First-principles data

Task: estimate the RPBE result for B20 rhenium monosilicide.
Answer: volume of the conventional unit cell 111.8 Å³ and number of atoms in the cell 8

Q: What does r²SCAN give for ordered Hf0.5Ti0.5O2 (#141)?
A: The volume of the conventional unit cell (24 atoms) is 289.4 Å³.

Q: What does SevenNet-l3i5 (machine-learned potential) give for Pd2NiPtGe4 (Pm)?
A: The volume of the conventional unit cell (8 atoms) is 127.6 Å³.

Task: estimate the r²SCAN result for Rb2CaCdF6 (#87).
Answer: volume of the conventional unit cell 345.8 Å³ and number of formula units Z 2

Q: What does GGA-PBEsol give for V5Mo (#65)?
A: The volume of the conventional unit cell is 159.8 Å³ and the number of formula units Z is 2.

Task: estimate the r²SCAN result for Cr2MnGe (#225).
Answer: volume of the conventional unit cell 210.4 Å³ and number of atoms in the cell 16

Task: estimate the r²SCAN+rVV10 result for Mg2(CH2O2N)(BO3) (#40).
Answer: volume of the conventional unit cell (Z = 4) 626.4 Å³ and volume per atom 13.05 Å³

Q: What does r²SCAN give for alpha-SrCr2O4?
A: The volume of the conventional unit cell (Z = 4) is 349.4 Å³ and the volume per atom is 12.48 Å³.

Task: estimate the GGA-PBEsol result for Ta6PtAl2 (#189).
Answer: volume of the conventional unit cell (Z = 1) 155.0 Å³ and volume per atom 17.22 Å³

Task: estimate the MACE-MPA-0 (machine-learned potential) result for BaSrSn4O6 (Amm2).
Answer: volume of the conventional unit cell 493.9 Å³ and number of atoms in the cell 24

Q: What does r²SCAN give for WNbO4 (#109)?
A: The volume of the conventional unit cell is 275.7 Å³ and the number of atoms in the cell is 24.

Task: estimate the revPBE result for TiPdNi2Si4 (#6).
Answer: volume of the conventional unit cell 112.4 Å³, number of atoms in the cell 8 and volume per atom 14.05 Å³

Task: estimate the r²SCAN+D3(BJ) result for CdMg4SSe4 (#44).
Answer: volume of the conventional unit cell 512.5 Å³ and number of formula units Z 2

Q: What does r²SCAN give for GeIrO4 (#13)?
A: The volume of the conventional unit cell is 119.4 Å³ and the number of formula units Z is 2.

Q: What does SOGGA give for MgCaZn3O5 (Imm2)?
A: The volume of the conventional unit cell (Z = 2) is 254.8 Å³.

Q: What does r²SCAN give for CrVO4-type thallium(III) phosphate?
A: The volume of the conventional unit cell (Z = 4) is 314.9 Å³.

Task: estimate the PET-MAD-S 1.6 (machine-learned potential) result for Cu3AsSe4 (#25).
Answer: volume of the conventional unit cell (8 atoms) 173.2 Å³

Task: estimate the r²SCAN+rVV10 result for Mn2VTe5 (P1).
Answer: volume of the conventional unit cell (Z = 4) 818.9 Å³

Task: estimate the GGA-PBEsol result for Ba2GaSe (Cmcm).
Answer: volume of the conventional unit cell (Z = 4) 572.3 Å³ and volume per atom 35.77 Å³

Task: estimate the r²SCAN result for MnAl2As3 (#160).
Answer: volume of the conventional unit cell (hexagonal axes) 390.1 Å³ and number of formula units Z 3

Q: What does r²SCAN give for Sc2MgZr (#99)?
A: The volume of the conventional unit cell is 95.12 Å³ and the number of formula units Z is 1.

Q: What does BLYP give for CsCl-type ZrIr?
A: The volume of the conventional unit cell is 37.58 Å³, the number of atoms in the cell is 2 and the volume per atom is 18.79 Å³.

Q: What does MACE-MPA-0 (machine-learned potential) give for ordered Zn0.75Cd0.25S0.75Se0.25 (#38)?
A: The volume of the conventional unit cell (16 atoms) is 359.9 Å³.

Q: What does GGA-PBEsol give for RbTlZn2Sb2 (#164)?
A: The volume of the conventional unit cell (6 atoms) is 181.6 Å³ and the volume per atom is 30.27 Å³.

Task: estimate the GGA-PBEsol result for ordered Mg0.4Cd0.6S0.6Se0.4 (#160).
Answer: volume of the conventional unit cell (hexagonal axes, 30 atoms) 755.7 Å³

Q: What does GGA-PBE give for ordered Mg0.25Zn0.75Se (#166)?
A: The volume of the conventional unit cell (hexagonal axes) is 474.0 Å³ and the number of atoms in the cell is 24.

Q: What does GGA-PBEsol give for ordered Mg0.25Cd0.5Zn0.25O (#156)?
A: The volume of the conventional unit cell (8 atoms) is 111.2 Å³ and the volume per atom is 13.90 Å³.

Q: What does PET-OMAD-S (machine-learned potential) give for Li3Ga2 (#166)?
A: The volume of the conventional unit cell (hexagonal axes) is 220.0 Å³ and the number of formula units Z is 3.

Task: estimate the HSEsol result for ScInS3 (#141).
Answer: volume of the conventional unit cell 1818 Å³ and number of atoms in the cell 80

Q: What does r²SCAN give for germanium oxide (GeO2) (#92)?
A: The volume of the conventional unit cell is 176.7 Å³ and the number of atoms in the cell is 12.

Q: What does PET-OMat-S (machine-learned potential) give for Hf2Zr2NbC3N2 (#44)?
A: The volume of the conventional unit cell (20 atoms) is 243.5 Å³ and the volume per atom is 12.18 Å³.

Task: estimate the r²SCAN result for YZrH6 (Pm-3).
Answer: volume of the conventional unit cell 62.80 Å³, number of atoms in the cell 8 and volume per atom 7.850 Å³